{"formula": "YCo2SiSb", "sg": "I4mm", "xc": "r2SCAN", "volume of the conventional unit cell (Z = 2) [Å³]": 168.5}
{"formula": "Ti8PdAuZn2", "sg": "I4/mmm", "xc": "PET-OMAD-S (machine-learned potential)", "unit-cell volume [Å³]": 381.7, "number of atoms in the cell": 24}
{"formula": "AlAg3", "sg": "Pm-3m", "xc": "EAM (force field)", "unit cell volume [Å³]": 67.45, "number of atoms in the cell": 4, "volume per atom [Å³]": 16.86}
{"formula": "Mo2IrCu", "sg": "Fmmm", "xc": "r2SCAN", "cell volume V [Å³]": 226.9, "number of formula units Z": 4}